Calculated properties

formula  symmetry  case  functional  result
VCo₅Al₄  P4/mmm  -  r2SCAN  C11 284 GPa; C12 115 GPa; C13 144 GPa; C33 268 GPa; C44 147 GPa; C66 146 GPa
La₆SbO₁₂ (213̄1)  R3̄  top layer O, then O and 2 O  r2SCAN  surface energy 0.67 J m⁻²